Calculated properties

Q: What does r2SCAN give for orthorhombic Al2CuSr in Cmcm?
A: The N(EF) is 0.40 per eV per atom.